## Ag2Rh2Mg3 in Cmmm, #65
r2SCAN results
unit-cell volume: 230.6 Å³
number of formula units Z: 2
volume per atom: 16.47 Å³